compound  symmetry  theory  remark  result
orthorhombic CaYbCo4Ge4  Cmmm  PBEsol  doubtful: it relaxed to a cell whose proportions differ from the given one's by over 8%  unit cell volume 308.0 Å³; number of formula units Z 2
tetragonal HfFeGe  P4/nmm  PBEsol  -  unit cell volume 91.58 Å³; number of atoms in the cell 6
rhombohedral barium hexafluoronickelate(IV)  R-3m  r2SCAN  -  unit cell volume (hexagonal axes, Z = 3) 323.2 Å³
monoclinic Rb2HOBr  P2_1/m  HSE06  -  unit cell volume (Z = 2) 271.6 Å³
cubic dilithium oxide  Pn-3m  LDA+U  -  unit cell volume 67.51 Å³; number of formula units Z 2; volume per atom 11.25 Å³
orthorhombic VNbO4  Cmmm  PBE  -  unit cell volume (12 atoms) 133.8 Å³
triclinic Ca4Zn3HgAs4  P1  MACE-MPA-0 (machine-learned potential)  -  unit cell volume (12 atoms) 289.0 Å³; volume per atom 24.09 Å³
rhombohedral indium sesquioxide  -  PBEsol  -  unit cell volume (hexagonal axes) 383.7 Å³; number of atoms in the cell 30